According to HSE06, orthorhombic Bi4SbSc5 (#71) has a volume per atom of 27 Å³/atom. According to r2SCAN, the (111) surface of EuPt2 (Fd-3m) (ending in Eu over 3 Pt) has an E_vac − EF of 2.0 eV.